Computed values

ordered Mg0.25Cd0.25Zn0.5Te [I-42m, No. 121] was studied in r2SCAN+rVV10, where its percent change in lattice parameter a per 1% change in volume equals 0.36 and its axial strain εc (%) at a volume strain of 1% equals 0.28.